[HSE06] BeCu2SnSe3S (#1): mean S–neighbor distance (4 nearest neighbors) = 2.298 Å